crystal  space group  functional  result
Mg2Co5B4  Fmmm  r2SCAN meta-GGA  shear modulus 102 GPa; Young's modulus 258 GPa; Poisson ratio 0.26; density 5.74 g/cm³; hydrostatic bulk modulus 180 GPa; universal anisotropy index 0.37
HgUO4  No. 65  r2SCAN+rVV10  shear modulus 25.4 GPa; Young's modulus 69.3 GPa; Poisson ratio 0.37; density 9.21 g/cm³; hydrostatic bulk modulus 66.5 GPa; universal anisotropy index 16
Ti3CrCo4Si4  No. 6  DFT (PBEsol)  shear modulus 114 GPa; Young's modulus 286 GPa
Sr9Bi2Te6  No. 164  r2SCAN+rVV10  shear modulus 19 GPa; Young's modulus 47 GPa
LaNi5Si3  Cmcm  r2SCAN meta-GGA  shear modulus 72.3 GPa; Young's modulus 189 GPa; Poisson ratio 0.30; density 6.84 g/cm³; hydrostatic bulk modulus 161 GPa; universal anisotropy index 0.56
CuMgTiO4  Imma  r2SCAN+U  shear modulus 61 GPa; Young's modulus 162 GPa
LaRuPdSi2  No. 119  r2SCAN meta-GGA  shear modulus 80.0 GPa; Young's modulus 199 GPa; Poisson ratio 0.24; density 7.48 g/cm³; hydrostatic bulk modulus 125 GPa; universal anisotropy index 0.62
Ti9C8  R-3  r2SCAN meta-GGA  shear modulus 184 GPa; Young's modulus 435 GPa